Calculated properties

Q: What does r2SCAN give for Ba2O(SO4) [C2/m]?
A: The unit cell volume (Z = 4) is 565.4 Å³ and the volume per atom is 17.67 Å³.

Q: What does r2SCAN give for trigonal In1 Rh2 Te3 [#164]?
A: The unit cell volume (Z = 2) is 287.0 Å³ and the volume per atom is 23.92 Å³.

Q: What does PBE give for orthorhombic Ca2 Cr6 Ge6 Sr1 [#71]?
A: The unit cell volume is 561.0 Å³ and the number of formula units Z is 2.

Task: estimate the MACE-MPA-0 (machine-learned potential) result for LaCePt8In2 [P-4m2].
Answer: unit cell volume 229.2 Å³ and number of atoms in the cell 12

Task: estimate the PBEsol result for SnPb3 [Pm-3m].
Answer: unit cell volume 116.7 Å³ and number of formula units Z 1

Task: estimate the PET-OMAD-S (machine-learned potential) result for monoclinic Ca2 Ga3 Ge1 [#8].
Answer: unit cell volume (12 atoms) 247.3 Å³ and volume per atom 20.61 Å³

Task: estimate the r2SCAN result for tetragonal Mg1 Ni8 [#139].
Answer: unit cell volume (18 atoms) 198.7 Å³ and volume per atom 11.04 Å³

Q: What does r²SCAN+rVV10 give for tetragonal Cd3 Mg1 Se4 [#121]?
A: The unit cell volume is 444.2 Å³, the number of formula units Z is 2 and the volume per atom is 27.76 Å³.

Q: What does r2SCAN give for tetragonal Ge1 Hf2 Sb2 Si1 [#115]?
A: The unit cell volume is 121.7 Å³ and the number of formula units Z is 1.

Task: estimate the r2SCAN result for orthorhombic O1 Sn1 Ti8 [#20].
Answer: unit cell volume (40 atoms) 651.2 Å³

Q: What does WC give for tetragonal N1 Pt1 Sr2 Zn1 [#123]?
A: The unit cell volume (5 atoms) is 106.9 Å³.

Q: What does BEEF-vdW give for orthorhombic Ca1 Mg1 O8 Ti4 [#38]?
A: The unit cell volume (28 atoms) is 296.1 Å³ and the volume per atom is 10.57 Å³.